First-principles data

Within r2SCAN, Sc$_3$IrZn$_2$ (Cmmm, #65) is found to have an average Bader volume per Sc atom of 11.2 Å3, an average Bader volume per Ir atom of 28.5 Å3 and an average Bader volume per Zn atom of 22.2 Å3. MoNiPt$_2$ (Pmmn, #59) was studied in r2SCAN, where its average Bader volume per Mo atom equals 12.3 Å3, its average Bader volume per Ni atom equals 10.6 Å3 and its average Bader volume per Pt atom equals 16.7 Å3. Within r²SCAN+rVV10, C$_4$H$_8$O$_2$S$_2$ (P2$_1$/c, #14) is found to have an average Bader volume per C atom of 9.3 Å3, an average Bader volume per H atom of 5.6 Å3, an average Bader volume per O atom of 16.9 Å3 and an average Bader volume per S atom of 17.2 Å3. Within r2SCAN, ZrRhAl (P-62m, #189) is found to have an average Bader volume per Zr atom of 14.1 Å3, an average Bader volume per Rh atom of 27.3 Å3 and an average Bader volume per Al atom of 10.0 Å3.